{"compound": "CaYPd", "space_group": "C2/m", "method": "DFT (r2SCAN)", "shear modulus [GPa]": 14.3, "Young's modulus [GPa]": 38.9, "Poisson ratio": 0.37, "density [g/cm³]": 4.39, "hydrostatic bulk modulus [GPa]": 47.6, "universal anisotropy index": 2.5}
{"compound": "SrCa₂RhO₆", "space_group": "P2₁/c", "method": "r2SCAN shifted to the HSE06 gap", "refractive index at 589 nm (along b)": 3.12, "refractive index at 589 nm (at 3° from a)": 3.49, "refractive index at 589 nm (nearly perpendicular to the ab plane)": 3.53}
{"compound": "Sr₂CuRuO₆", "space_group": "I4/m", "method": "DFT (r2SCAN)", "shear modulus [GPa]": 66.0, "Young's modulus [GPa]": 171, "Poisson ratio": 0.29, "density [g/cm³]": 6.00, "hydrostatic bulk modulus [GPa]": 133, "universal anisotropy index": 0.91}
{"compound": "SrGaGeH", "space_group": "P3m1", "method": "DFT (r2SCAN)", "remark": "signs depend on the cell's orientation", "piezoelectric stress coefficient (e15) [C/m²]": 0.21, "piezoelectric stress coefficient (e22) [C/m²]": 0.19, "piezoelectric stress coefficient (e31) [C/m²]": -0.29, "piezoelectric stress coefficient (e33) [C/m²]": 0.02}
{"compound": "Cs3La3CeS8", "space_group": "R-3m", "method": "hybrid DFT (HSE06)", "computed least direct gap [eV]": 2.59, "computed band gap with spin-orbit coupling [eV]": 2.45}
{"compound": "In₃GaAs₃Sb", "space_group": "Pm", "system": "+0.75% uniaxial deformation along [001]", "method": "DFT (PBEsol)", "lowest optical phonon at the zone centre (negative if imaginary) [cm⁻¹]": 31.01}
{"compound": "scheelite-type calcium tungstate", "method": "M06-SX", "computed band gap [eV]": 6.3}
{"compound": "SrLa3Mn4O12", "space_group": "Im-3m", "method": "hybrid DFT (HSE06)", "computed band gap [eV]": 0.0}
{"compound": "K₂UTeO₇", "space_group": "P2₁/c", "method": "hybrid DFT (HSE06)", "computed least direct gap [eV]": 4.01, "computed band gap with spin-orbit coupling [eV]": 3.77}
{"compound": "Sr₂Cu₄AgAs₃", "space_group": "P-4m2", "method": "DFT (r2SCAN)", "volume [Å³/atom]": 19}
{"compound": "Li₃SrCuTe₃(10-14) surface", "space_group": "R3m", "method": "r2SCAN+rVV10", "surface energy [J/m2]": 0.4}
{"compound": "Mn4NiSi5", "space_group": "P212121", "method": "DFT (r2SCAN)", "volume [Å³/atom]": 12}
{"compound": "Sc₆Cu₅Au", "space_group": "Cmmm", "method": "DFT (r2SCAN)", "nearest neighbours (Sc–Cu) [Å]": 2.76, "nearest neighbours (Sc–Au) [Å]": 2.85}
{"compound": "In₃GaAl₂As₆", "space_group": "Cm", "system": "(001) biaxial strain, ε = +2.4%", "method": "hybrid DFT (HSE06)", "onset of strong absorption (10 per μm) [eV]": 2.354, "reflectance at 589 nm [%]": 31.77, "refractive index at 589 nm": 3.564, "extinction coefficient at 589 nm": 0.252, "refractive index at 193 nm": 1.675, "extinction coefficient at 193 nm": 2.624}
{"compound": "Ti₂Ni₂AlSb", "space_group": "I-42d", "system": "electrons in the conduction band", "method": "HSE06 + spin-orbit coupling", "Seebeck coefficient at 300 K (doping 1e+18 per cm³) [μV/K]": -535, "Seebeck coefficient at 300 K (doping 1e+19 per cm³) [μV/K]": -341, "Seebeck coefficient at 300 K (doping 1e+20 per cm³) [μV/K]": -170, "Seebeck coefficient at 300 K (doping 1e+21 per cm³) [μV/K]": -46}
{"compound": "NaGdRe₄O₁₆·4H₂O", "space_group": "P-4n2", "method": "r2SCAN + spin-orbit coupling", "spin magnetisation [T]": 0.18}
{"compound": "Rb₂PbPdBr₆", "space_group": "Fm-3m", "method": "r2SCAN+rVV10", "electron density of states mass [m_e]": 4.7, "effective density of conduction states at 300 K [per cm³]": 2.5e+20, "distance to the next conduction band of its spin [eV]": 0.00, "hole mass [m_e]": 0.20, "hole density of states mass [m_e]": 0.46, "effective density of valence states at 300 K [per cm³]": 7.9e+18}
{"compound": "Pd2RuF8", "space_group": "C2/m", "method": "DFT (r2SCAN)", "mean Bader basin volume (Pd) [Å³]": 14.8, "mean Bader basin volume (Ru) [Å³]": 10.5, "mean Bader basin volume (F) [Å³]": 13.1}
{"compound": "MgGaSn", "space_group": "I4mm", "method": "DFT (r2SCAN)", "field gradient Vzz (Mg) [×10²¹ V/m²]": 0.30, "field gradient's asymmetry (Mg)": 0.00, "quadrupole coupling size (Mg) [MHz]": 1.42, "highest NQR line (Mg) [MHz]": 0.426, "field gradient Vzz (Ga) [×10²¹ V/m²]": -1.95, "field gradient's asymmetry (Ga)": 0.00}
{"compound": "PtZrO₄", "space_group": "Cmmm", "method": "DFT (r2SCAN)", "formation energy [eV/atom]": -2.1}
{"compound": "cubic InSb(110) covered by η′-Cu₆Sn₅(001)", "method": "r2SCAN+rVV10 with HSE06 band edges", "remark": "this method failed a lab check: a barrier's change between two metals on one substrate", "electron barrier [eV]": -0.05, "hole barrier [eV]": 0.14}
{"compound": "NaBaAlH₆", "space_group": "F-43m", "method": "hybrid DFT (HSE06)", "computed smallest direct gap [eV]": 3.932, "hole mass (harmonic mean over directions) [m_e]": 0.732}
{"compound": "Fe₂Zn₃", "space_group": "P-3m1", "method": "hybrid DFT (HSE06)", "lowest optical phonon at the zone centre (negative if imaginary) [cm⁻¹]": 26.07}
{"compound": "P₂TeSe₆", "space_group": "R3", "system": "at T = 300 K", "method": "r2SCAN+rVV10", "frequency below which heat is carried (50%) [cm-1]": 28, "frequency below which heat is carried (90%) [cm-1]": 99}